Task: estimate the PBEsol+DMFT result for the (110) surface of Hf-Fe-Ir-Ga compound HfFeIrGa in F-43m (4.3 Å slab).
Answer: electronic heat capacity coefficient γ 33.440 mJ/(mol K²)

Task: estimate the PBEsol+DMFT result for the Ta-Ti-Nb compound Ta2TiNb3 in R-3m (at the lattice parameters of Ta2Nb3V).
Answer: electronic heat capacity coefficient γ 18.150 mJ/(mol K²)